| Formula | Theory | Remark | Result |
|---|---|---|---|
| AuI(001) [P42/ncm] on top of GeSb2Te4(0001) [R-3m] | r2SCAN+rVV10 | - | work per unit area to separate the interface into two free surfaces 0.211 J m-2; shortest nearest-neighbour distance across the interface 3.76 angstrom; interfacial dipole energy -0.0718 eV |
| Cd(0001) [P63/mmc] on top of ZrO2(210) [Pca21] | r2SCAN+rVV10 | this method failed a lab check: work of separation | work per unit area to separate the interface into two free surfaces 0.69 J m-2 |
| I4/mmm Sr4As2O(001) on Pca21 HfO2(100) | r2SCAN+rVV10 | - | work per unit area to separate the interface into two free surfaces 1.27 J m-2; shortest nearest-neighbour distance across the interface 2.52 angstrom; interfacial dipole energy -1.48 eV |
| AlGaAs2(112) [P-4m2] [zincblende (110)] on top of CaNb2O6(100) [Pbcn] | r2SCAN+rVV10 | - | work per unit area to separate the interface into two free surfaces 0.64 J m-2; shortest nearest-neighbour distance across the interface 1.78 angstrom; interfacial dipole energy 2.60 eV |